Computed values

| Compound | Symmetry | Case | Theory | Remark | Highest zone-center phonon frequency [cm⁻¹] |
|---|---|---|---|---|---|
| Pd2SrZr | P4/mmm | -1.5% biaxial strain in the (001) plane | DFT (r2SCAN) | doubtful: the k-mesh, or the interpolation on it, may be too coarse; without LO-TO splitting | 179 |
| Ba3O9OsY2 | P-3m1 | - | DFT (r2SCAN) | has imaginary modes; without LO-TO splitting | 787 |
| PtAl4Sn | P4/mmm | - | PET-OMat-S (machine-learned potential) | without LO-TO splitting | 299 |
| Ni2CuAl3 | Cmmm | at 20 GPa | hybrid DFT (HSE06) | without LO-TO splitting | 403 |
| Ce(SO4)2·4H2O | Fddd | - | r2SCAN+rVV10 | without LO-TO splitting | 3473 |
| CaCdF4 | I41/amd | - | WC | without LO-TO splitting | 393 |
| Ag2O4Sr | I41/a | - | DFT (r2SCAN) | without LO-TO splitting | 602 |
| MoSTe | R3m | - | r2SCAN+rVV10 | without LO-TO splitting | 415 |